Simulation summary

r²SCAN run on tetragonal LiInO2 finished: unit cell volume = 174.4 Å³, number of formula units Z = 4